Simulation summary

crystal, space group, case, theory, remark, result
Ca2Ga2Se2S3, P-3m1, holes, HSE06 with spin–orbit coupling, -, peak relaxation-time-normalized power factor at room temperature 5.2 ×10¹⁰ W/(m K² s); peak relaxation-time-normalized power factor at 600 K 13 ×10¹⁰ W/(m K² s); peak relaxation-time-normalized power factor at 900 K 19 ×10¹⁰ W/(m K² s)
Ca2 Ga3 Pd1, "Cm, No. 8", -, DFT-r2SCAN, -, Pd-site Vzz 5.57 ×10²¹ V/m²; electric field gradient asymmetry η at the palladium nucleus 0.79; magnitude of the Pd quadrupole coupling constant 88.9 MHz; highest nuclear quadrupole resonance frequency of palladium 24.4 MHz
Ce1 Cl1 O4 V1, "C2/m, No. 12", -, DFT-r2SCAN, -, E above hull 0.0 meV atom⁻¹; cohesion energy 5.92 eV per atom; density 4.15 g/cm^3
Ga1 Mg2 N4 Sb1, "Pmn2₁, No. 31", -, DFT (LDA), doubtful: it includes the strain energy of another functional's geometry, formation energy from the elements -0.61 eV per atom
argutite (germanium(IV) oxide), -, defect pair of a substitutional Sb impurity at the Ge site and a vacant Ge site, DFT-HSE06, -, net spin magnetic moment ms at defect charge -2 1 Bohr magnetons; net spin magnetic moment ms at defect charge -3 0 Bohr magnetons
lead polonide, "Fm-3m, No. 225", -, r²SCAN+rVV10, -, minimum Pb–Po interatomic distance 3.31 Å
MnNbOF5·4H2O, P21, -, r²SCAN+U+rVV10, -, highest spin moment in any atom-centred sphere 4.22 Bohr magnetons; energy difference E_non-AM − EAM between the most stable non-altermagnetic and altermagnetic orders -1.1 meV per magnetic atom
V10Si6B, P-31m, -, DFT-r2SCAN, -, reflectance at a wavelength of 450 nm 50 %; reflectance at a wavelength of 550 nm 52 %; reflectance at a wavelength of 633 nm 53 %; reflectance at a wavelength of 650 nm 53 %
Ba3 Ca1 Cu6 La2 O13, "Cm, No. 8", -, DFT-r2SCAN, -, "b-axis hole mass mh,b 0.36 m0; effective mass of holes in the a direction 0.38 m0"
Ag1 O4 Sc1 Zn2, "P-3m1, No. 164", -, DFT-HSE06, -, calculated direct gap Eg^dir 3.16 eV; calculated band gap with SOC 2.80 eV
Ce1 Ge2 Ir2, "P4/nmm, No. 129", -, DFT-r2SCAN, -, mean atoms-in-molecules (AIM) basin volume for Ce 19.4 Å³; mean atoms-in-molecules (AIM) basin volume for Ir 21.7 Å³; mean atoms-in-molecules (AIM) basin volume for Ge 14.2 Å³
Al2 Cu4 Zn3, "P-3m1, No. 164", -, DFT-r2SCAN, "metallic, and in good metals electrons carry most of the heat", B/G 2.64; longitudinal wave velocity 5.21 km/s; transverse sound velocity 2.61 km/s; Debye velocity 2.93 km/s; Debye temperature TD 373 K; minimum phonon thermal conductivity 1.1 W m⁻¹ K⁻¹